DFT results

CrSbSe<sub>4</sub> in No. 12 by r²SCAN+rVV10 → interlayer sliding barrier 1.56 meV Å⁻², interlayer sliding barrier (at the harder gap if there are two) 1.56 meV Å⁻²